{"formula": "Ba₂TmCu₃O₆", "sg": "No. 123", "case": "(103) slab, O termination above O and O, from the bulk band edges", "xc": "r²SCAN", "remark": "4f levels left out", "surface electron affinity χ [eV]": 4.18}